{"compound": "Na3Al(PO4)2", "space_group": "C2/m", "method": "r2SCAN", "electric field gradient (EFG) V_zz at aluminum nuclei [×10²¹ V/m²]": -1.01, "Al quadrupolar asymmetry parameter η_Q": 0.60, "modulus of the aluminum nuclear quadrupole coupling e²Qq/h [MHz]": 3.58, "highest ν_NQR(Al) [MHz]": 1.01, "electric field gradient (EFG) V_zz at phosphorus nuclei [×10²¹ V/m²]": -2.20, "P quadrupolar asymmetry parameter η_Q": 0.05}
{"compound": "La2Mg2Ru", "space_group": "I4/mmm, #139", "method": "r2SCAN", "electric field gradient (EFG) V_zz at lanthanum nuclei [×10²¹ V/m²]": -6.51, "La quadrupolar asymmetry parameter η_Q": 0.00, "modulus of the lanthanum nuclear quadrupole coupling e²Qq/h [MHz]": 32.4, "highest ν_NQR(La) [MHz]": 6.94, "electric field gradient (EFG) V_zz at magnesium nuclei [×10²¹ V/m²]": 0.31, "Mg quadrupolar asymmetry parameter η_Q": 0.00}
{"compound": "WNi4Cu", "space_group": "C2/m, #12", "method": "r2SCAN", "electric field gradient (EFG) V_zz at tungsten nuclei [×10²¹ V/m²]": -9.53, "W quadrupolar asymmetry parameter η_Q": 0.90, "electric field gradient (EFG) V_zz at copper nuclei [×10²¹ V/m²]": 2.91, "Cu quadrupolar asymmetry parameter η_Q": 0.43, "modulus of the copper nuclear quadrupole coupling e²Qq/h [MHz]": 15.5, "highest ν_NQR(Cu) [MHz]": 7.97}
{"compound": "Ca2Pt4Sn3Bi", "space_group": "P-4m2, #115", "method": "r2SCAN", "electric field gradient (EFG) V_zz at calcium nuclei [×10²¹ V/m²]": 0.40, "Ca quadrupolar asymmetry parameter η_Q": 0.87, "modulus of the calcium nuclear quadrupole coupling e²Qq/h [MHz]": 0.397, "highest ν_NQR(Ca) [MHz]": 0.078, "electric field gradient (EFG) V_zz at bismuth nuclei [×10²¹ V/m²]": -29.3, "Bi quadrupolar asymmetry parameter η_Q": 0.00}
{"compound": "LiTl2VCl5", "space_group": "Cmc21", "method": "r²SCAN+U+rVV10", "electric field gradient (EFG) V_zz at lithium nuclei [×10²¹ V/m²]": 0.103, "Li quadrupolar asymmetry parameter η_Q": 0.63, "modulus of the lithium nuclear quadrupole coupling e²Qq/h [MHz]": 0.100, "highest ν_NQR(Li) [MHz]": 0.053, "electric field gradient (EFG) V_zz at vanadium nuclei [×10²¹ V/m²]": -1.43, "V quadrupolar asymmetry parameter η_Q": 0.71}
{"compound": "V3Co20B6", "space_group": "Fm-3m, #225", "method": "r2SCAN", "electric field gradient (EFG) V_zz at boron nuclei [×10²¹ V/m²]": 0.34, "B quadrupolar asymmetry parameter η_Q": 0.00, "modulus of the boron nuclear quadrupole coupling e²Qq/h [MHz]": 0.335, "highest ν_NQR(B) [MHz]": 0.167}
{"compound": "Rb2AgNbSe4", "space_group": "Fddd, #70", "method": "r²SCAN+rVV10", "electric field gradient (EFG) V_zz at rubidium nuclei [×10²¹ V/m²]": 1.33, "Rb quadrupolar asymmetry parameter η_Q": 0.09, "modulus of the rubidium nuclear quadrupole coupling e²Qq/h [MHz]": 4.29, "highest ν_NQR(Rb) [MHz]": 2.15, "electric field gradient (EFG) V_zz at silver nuclei [×10²¹ V/m²]": -4.50, "Ag quadrupolar asymmetry parameter η_Q": 0.21}
{"compound": "Ca5TaN5", "space_group": "Pbcm, #57", "method": "r2SCAN", "electric field gradient (EFG) V_zz at tantalum nuclei [×10²¹ V/m²]": -17.4, "Ta quadrupolar asymmetry parameter η_Q": 0.17, "modulus of the tantalum nuclear quadrupole coupling e²Qq/h [MHz]": 1331, "highest ν_NQR(Ta) [MHz]": 285}
{"compound": "Rb2AuF6", "space_group": "C2/m", "method": "r2SCAN", "electric field gradient (EFG) V_zz at rubidium nuclei [×10²¹ V/m²]": 1.01, "Rb quadrupolar asymmetry parameter η_Q": 0.06, "modulus of the rubidium nuclear quadrupole coupling e²Qq/h [MHz]": 3.27, "highest ν_NQR(Rb) [MHz]": 1.64}
{"compound": "Ag2MgF4", "space_group": "Cmmm", "method": "r2SCAN", "electric field gradient (EFG) V_zz at silver nuclei [×10²¹ V/m²]": -7.87, "Ag quadrupolar asymmetry parameter η_Q": 0.09, "electric field gradient (EFG) V_zz at magnesium nuclei [×10²¹ V/m²]": 1.10, "Mg quadrupolar asymmetry parameter η_Q": 0.53, "modulus of the magnesium nuclear quadrupole coupling e²Qq/h [MHz]": 5.31, "highest ν_NQR(Mg) [MHz]": 1.52}
{"compound": "Rh3Sb", "space_group": "P63/mmc", "method": "r2SCAN", "electric field gradient (EFG) V_zz at rhodium nuclei [×10²¹ V/m²]": -2.45, "Rh quadrupolar asymmetry parameter η_Q": 0.65, "electric field gradient (EFG) V_zz at antimony nuclei [×10²¹ V/m²]": -4.55, "Sb quadrupolar asymmetry parameter η_Q": 0.00, "modulus of the antimony nuclear quadrupole coupling e²Qq/h [MHz]": 59.7, "highest ν_NQR(Sb) [MHz]": 17.9}
{"compound": "Fr2Li2P2S6", "space_group": "C2/m, #12", "method": "r²SCAN+rVV10", "electric field gradient (EFG) V_zz at phosphorus nuclei [×10²¹ V/m²]": 0.95, "P quadrupolar asymmetry parameter η_Q": 0.27}
{"compound": "La4FeO8", "space_group": "Cmmm, #65", "method": "r²SCAN+U", "electric field gradient (EFG) V_zz at iron nuclei [×10²¹ V/m²]": 10.7, "Fe quadrupolar asymmetry parameter η_Q": 0.05}
{"compound": "Pt6Zn5Ga", "space_group": "Immm, #71", "method": "r2SCAN", "electric field gradient (EFG) V_zz at gallium nuclei [×10²¹ V/m²]": -2.77, "Ga quadrupolar asymmetry parameter η_Q": 0.26, "modulus of the gallium nuclear quadrupole coupling e²Qq/h [MHz]": 11.5, "highest ν_NQR(Ga) [MHz]": 5.79}
{"compound": "ScNi2B2", "space_group": "C2/c, #15", "method": "r2SCAN", "electric field gradient (EFG) V_zz at scandium nuclei [×10²¹ V/m²]": 3.33, "Sc quadrupolar asymmetry parameter η_Q": 0.27, "modulus of the scandium nuclear quadrupole coupling e²Qq/h [MHz]": 17.7, "highest ν_NQR(Sc) [MHz]": 3.76, "electric field gradient (EFG) V_zz at nickel nuclei [×10²¹ V/m²]": -2.39, "Ni quadrupolar asymmetry parameter η_Q": 1}
{"compound": "MnFe2Sb2(PO4)6", "space_group": "R-3", "method": "r²SCAN+U", "electric field gradient (EFG) V_zz at antimony nuclei [×10²¹ V/m²]": 1.74, "Sb quadrupolar asymmetry parameter η_Q": 0.00, "modulus of the antimony nuclear quadrupole coupling e²Qq/h [MHz]": 22.8, "highest ν_NQR(Sb) [MHz]": 6.85, "electric field gradient (EFG) V_zz at phosphorus nuclei [×10²¹ V/m²]": -3.31, "P quadrupolar asymmetry parameter η_Q": 0.56}
{"compound": "C12H24Cl2CuMn2N4O8", "space_group": "P-1, #2", "method": "r²SCAN+rVV10", "electric field gradient (EFG) V_zz at copper nuclei [×10²¹ V/m²]": -5.56, "Cu quadrupolar asymmetry parameter η_Q": 0.13, "modulus of the copper nuclear quadrupole coupling e²Qq/h [MHz]": 29.6, "highest ν_NQR(Cu) [MHz]": 14.8, "electric field gradient (EFG) V_zz at manganese nuclei [×10²¹ V/m²]": 5.21, "Mn quadrupolar asymmetry parameter η_Q": 0.05}
{"compound": "PbCuO2Cl", "space_group": "Cmcm, #63", "method": "r²SCAN+U", "electric field gradient (EFG) V_zz at oxygen nuclei [×10²¹ V/m²]": -10.5, "O quadrupolar asymmetry parameter η_Q": 0.04, "modulus of the oxygen nuclear quadrupole coupling e²Qq/h [MHz]": 6.50, "highest ν_NQR(O) [MHz]": 1.95, "electric field gradient (EFG) V_zz at chlorine nuclei [×10²¹ V/m²]": -1.60, "Cl quadrupolar asymmetry parameter η_Q": 0.57}
{"compound": "ordered Na1.5Li0.5BeF4", "space_group": "P2_1/c, #14", "method": "r2SCAN", "electric field gradient (EFG) V_zz at lithium nuclei [×10²¹ V/m²]": -0.064, "Li quadrupolar asymmetry parameter η_Q": 0.61, "modulus of the lithium nuclear quadrupole coupling e²Qq/h [MHz]": 0.062, "highest ν_NQR(Li) [MHz]": 0.033}
{"compound": "Ca6N2Te3", "space_group": "R-3c, #167", "method": "r²SCAN+rVV10", "electric field gradient (EFG) V_zz at calcium nuclei [×10²¹ V/m²]": 4.40, "Ca quadrupolar asymmetry parameter η_Q": 0.42, "modulus of the calcium nuclear quadrupole coupling e²Qq/h [MHz]": 4.34, "highest ν_NQR(Ca) [MHz]": 0.914, "electric field gradient (EFG) V_zz at tellurium nuclei [×10²¹ V/m²]": -6.49, "Te quadrupolar asymmetry parameter η_Q": 0.39}
{"compound": "NiTcO5", "space_group": "C2/c, #15", "method": "r²SCAN+U", "electric field gradient (EFG) V_zz at nickel nuclei [×10²¹ V/m²]": -13.4, "Ni quadrupolar asymmetry parameter η_Q": 0.33, "modulus of the nickel nuclear quadrupole coupling e²Qq/h [MHz]": 52.4, "highest ν_NQR(Ni) [MHz]": 26.7, "electric field gradient (EFG) V_zz at technetium nuclei [×10²¹ V/m²]": 4.77, "Tc quadrupolar asymmetry parameter η_Q": 0.58}
{"compound": "Hf2ZrTaFe8", "space_group": "P3m1, #156", "method": "r2SCAN", "electric field gradient (EFG) V_zz at zirconium nuclei [×10²¹ V/m²]": 0.80, "Zr quadrupolar asymmetry parameter η_Q": 0.00, "modulus of the zirconium nuclear quadrupole coupling e²Qq/h [MHz]": 3.40, "highest ν_NQR(Zr) [MHz]": 1.02, "electric field gradient (EFG) V_zz at tantalum nuclei [×10²¹ V/m²]": -1.75, "Ta quadrupolar asymmetry parameter η_Q": 0.00}
{"compound": "AgV4S8", "space_group": "C2/m, #12", "method": "r2SCAN", "electric field gradient (EFG) V_zz at silver nuclei [×10²¹ V/m²]": -5.11, "Ag quadrupolar asymmetry parameter η_Q": 0.90}
{"compound": "CdZnSe2", "space_group": "I-42d", "method": "r²SCAN+rVV10", "electric field gradient (EFG) V_zz at selenium nuclei [×10²¹ V/m²]": -1.53, "Se quadrupolar asymmetry parameter η_Q": 0.29}